cubic AlCoRh2 (space group Fm-3m) | r²SCAN | volume of the unit cell (Z = 4) 207.8 Å³
tetragonal CdPbRb2Te4 (space group P42/mcm) | r²SCAN | volume of the unit cell (16 atoms) 588.1 Å³
trigonal CeGa2H2 (space group P-3m1) | r²SCAN | conventional cell volume 70.45 Å³ | number of atoms in the cell 5
orthorhombic InSbSeTe2 (space group Imm2) | GGA-PBEsol | unit cell volume (20 atoms) 568.5 Å³